tetragonal CsLi2TeI [I4mm] | r2SCAN+rVV10 | energy above hull: 55 meV/atom | cohesive energy: 2.97 eV/atom | density: 4.04 g/cm³ | formation energy with spin-orbit coupling: -1.363 eV/atom
Li2Ti2CoIrSi2 [P-4m2] | r²SCAN | energy above hull: 10 meV/atom | cohesive energy: 4.96 eV/atom | density: 6.97 g/cm³ | formation energy with spin-orbit coupling: -0.740 eV/atom
rhombohedral LaAgSe2 [R-3m] | r2SCAN+rVV10 | energy above hull: 85 meV/atom | cohesive energy: 4.65 eV/atom | density: 6.56 g/cm³
rhombohedral LaY2ScSe6 [R3] | r2SCAN+rVV10 | energy above hull: 90 meV/atom | cohesive energy: 5.44 eV/atom | density: 4.87 g/cm³
tetragonal Rb2UI5Cl [I4mm] | r2SCAN+U | energy above hull: 32 meV/atom | density: 4.38 g/cm³
trigonal Rb2NpF6 [P-31m] | r²SCAN | energy above hull: 49 meV/atom | cohesive energy: 4.82 eV/atom | density: 4.40 g/cm³ | formation energy with spin-orbit coupling: -3.580 eV/atom
monoclinic CuSeO3 [P21/c] | r²SCAN | energy above hull: 0.0 meV/atom | cohesive energy: 3.78 eV/atom | density: 4.68 g/cm³
orthorhombic CsRb2GaAs2 [Ibam] | r2SCAN+rVV10 | energy above hull: 39 meV/atom | cohesive energy: 2.49 eV/atom | density: 4.11 g/cm³
trigonal Li2UN2 [P-3m1] | r²SCAN | energy above hull: 42 meV/atom | cohesive energy: 4.74 eV/atom | density: 7.92 g/cm³
Rb2SrP2O6 [C2/m] | r²SCAN | energy above hull: 3 meV/atom | cohesive energy: 5.10 eV/atom | density: 3.75 g/cm³
C16H12F3NO4S [P-1] | r2SCAN+rVV10 | energy above hull: 284 meV/atom | cohesive energy: 5.07 eV/atom | density: 1.67 g/cm³
Cs2RbVCl6 [Fm-3m] | r2SCAN+U+rVV10 | energy above hull: 15 meV/atom | density: 3.21 g/cm³